Simulation summary

compound; symmetry; system; method; remark; result
rhombohedral BaTiO3; R3m; interstitial Cu; r2SCAN with HSE06 band edges; further charges may be stable; "transition level above valence band (+3/+2) 1.34 eV; transition level below conduction band (+3/+2) 2.62 eV; transition level above valence band (+2/+1) 2.59 eV"
cubic strontium titanium oxide; Pm-3m, #221; Zr-on-Sr substitution; HSE06; "further charges may be stable; The perfect crystal gains by a distortion that a defect or a carrier set off in another calculation, so it is probably unstable at 0 K, and these numbers are for the undistorted form"; "transition level above valence band (+2/+1) 3.34 eV; transition level below conduction band (+2/+1) 0.00 eV; transition level above valence band (+1/0) 3.34 eV; transition level below conduction band (+1/0) 0.00 eV"
H-type lanthanum pyrosilicate; P-1, #2; O interstitial; DD-RSH-CAM; -; "transition level above valence band (+2/+1) 1.60 eV; transition level below conduction band (+2/+1) 6.96 eV; transition level above valence band (+1/0) 2.59 eV; transition level below conduction band (+1/0) 5.96 eV; transition level above valence band (0/-2) 3.78 eV; transition level below conduction band (0/-2) 4.77 eV"
Ag4CdSi2S7; Cc, #9; Cd vacancy; HSE06; further charges may be stable; "transition level above valence band (-1/-2) 0.55 eV; transition level below conduction band (-1/-2) 1.83 eV"
CuHgSeBr; Pmma; F on Se's site; r2SCAN+rVV10 with HSE06 band edges; -; "transition level above valence band (+1/0) 0.29 eV; transition level below conduction band (+1/0) 1.52 eV; transition level above valence band (0/-1) 0.88 eV; transition level below conduction band (0/-1) 0.94 eV"
Cu2ZnGeSe2S2; Pmn2_1, #31; Cu vacancy; HSE06; -; "transition level above valence band (0/-1) 0.06 eV; transition level below conduction band (0/-1) 1.40 eV"
zircon (ZrSiO4); -; complex formed by a P-on-Si substitution and a Si vacancy; PBE0; "P_Si–v_Si(+1) can rearrange into a lower defect; the host may rearrange around P_Si–v_Si(+1); P_Si–v_Si can rearrange into a lower defect"; transition level above valence band (+1/0) 2.30 eV
barium disulfide (BaS2); C2/c, #15; F-on-S substitution; HSE06; -; "transition level above valence band (+1/-1) 1.09 eV; transition level below conduction band (+1/-1) 1.62 eV"
ordered Mg0.75Zn0.25S; P-43m, #215; Zn-on-Mg antisite defect; r2SCAN with HSE06 band edges; -; "transition level above valence band (+1/0) 0.07 eV; transition level below conduction band (+1/0) 4.03 eV"
Li5La5Si4N12; P-4b2; Cr on Li's site, site 2c at 0 0.5 0; DD-RSH-CAM; -; "transition level above valence band (+3/+2) 0.75 eV; transition level below conduction band (+3/+2) 3.24 eV; transition level above valence band (+2/+1) 1.67 eV; transition level below conduction band (+2/+1) 2.32 eV; transition level above valence band (+1/0) 2.95 eV; transition level below conduction band (+1/0) 1.05 eV"
cubic yttrium(III) oxide; -; complex formed by a Ca-on-Y substitution and a Hf-on-Y substitution; PBE0; -; "transition level above valence band (+1/0) 0.78 eV; transition level above valence band (0/-1) 5.79 eV"
Ag2GaBSe4; I-4, #82; Ag vacancy, site 2c at 0 0.5 0.25; DD-RSH-CAM; -; "transition level above valence band (0/-1) 0.06 eV; transition level below conduction band (0/-1) 2.23 eV"
SrCaNF; R3m; N vacancy; r2SCAN with HSE06 band edges; further charges may be stable; "transition level above valence band (+3/+2) 0.35 eV; transition level below conduction band (+3/+2) 2.50 eV; transition level above valence band (+2/+1) 1.53 eV; transition level below conduction band (+2/+1) 1.32 eV; transition level above valence band (+1/0) 2.83 eV; transition level below conduction band (+1/0) 0.02 eV"
KSnPS4; P21/c; F on S's site, site 4e at 0.39 0.75 0.85; HSE06; -; "transition level above valence band (+1/-1) 1.38 eV; transition level below conduction band (+1/-1) 1.18 eV"
Na3As-type trilithium phosphide; -; C-on-P substitution; HSE06; -; "transition level above valence band (+1/0) 0.25 eV; transition level below conduction band (+1/0) 1.05 eV; transition level above valence band (0/-1) 0.89 eV; transition level below conduction band (0/-1) 0.41 eV"
digallium tritelluride (Ga2Te3); Cc, #9; Te vacancy, site 4a at 0.13 0.42 0.36; r2SCAN+rVV10 with HSE06 band edges; -; "transition level above valence band (0/-1) 0.91 eV; transition level below conduction band (0/-1) 0.44 eV; transition level above valence band (-1/-2) 0.96 eV; transition level below conduction band (-1/-2) 0.39 eV"